Bi$_2$Eu$_3$ [R$\bar{3}$c, no. 167] was studied in DFT (PBEsol) (remark: doubtful), where its density of states within about 0.2 eV of the Fermi energy equals 2.805 states/eV per atom. Within DFT (r2SCAN), glassy Mn$_{56}$Co$_{31}$Hf$_{13}$ (remark: a learned potential made the glass; some cells are partly ordered; this method failed its lab check) is found to have a phonon thermal conductivity at 300 K of 0.65 W m-1 K-1. Within r2SCAN+rVV10, P4/mmm CoPt(100) on F-43m SiC(110) is found to have a shortest distance across the interface of 2.12 Å and an interface dipole Δ of -0.58 eV. As$_2$La$_6$PSb$_3$ [C2/m, no. 12] was studied in r2SCAN+rVV10, where its C44 equals 63.1 GPa, its C55 equals 32.2 GPa, its C66 equals 29.1 GPa, its C15 equals 15.3 GPa, its C25 equals -8.7 GPa and its C35 equals -8.1 GPa. Sr on Hf's site in Sr7Hf(BO3)6 [R-3] was studied in DD-RSH-CAM (remark: further charges may be stable), where its ε(-1/-2) − E$_v$ equals 2.69 eV and its E$_c$ − ε(-1/-2) equals 5.60 eV. HfZrN2O [I4mm] was studied in DFT (r2SCAN), where its average volume per atom equals 17.5 A^3/atom. In$_4$IrRh$_3$ [Im$\bar{3}$m, no. 229] was studied in r2SCAN+SOC, where its density of states within about 0.4 eV of the Fermi energy equals 0.441 states/eV per atom and its E$_{mix}$ (ref. RhIn and IrIn, both Pm$\bar{3}$m) equals -7.350 meV/atom. Within r2SCAN with hybrid band edges, the Ta$_{0.7}$Si$_{0.3}$O$_{2.01}$N$_{0.22}$/GaN interface (remark: a learned potential made the glass; this method failed a lab check: barrier for electrons) is found to have a CBO (Ta$_{0.7}$Si$_{0.3}$O$_{2.01}$N$_{0.22}$ minus GaN) of 1.617 eV. Within r2SCAN+rVV10, Rb5CuSb2 [R-3m] is found to have an average volume per atom of 38.8 A^3/atom. K$_2$PdSe$_2$ [Immm, no. 71] was studied in DFT (PBEsol), where its average volume per atom equals 26.4 A^3/atom. Ag$_3$Al$_4$GaLa$_2$ [P$\bar{4}$m2, no. 115] was studied in DFT (r2SCAN), where its formation enthalpy equals -0.45 eV atom⁻¹. Sr2BiZnO5 [Cmc21] was studied in DFT (r2SCAN), where its visible light transmittance of a 10 nm film equals 86 %, its hyperbolic spectral bandwidth Δ(ħω) equals 0.61 eV and its mean interband ε″ (800–2500 nm) equals 0.05.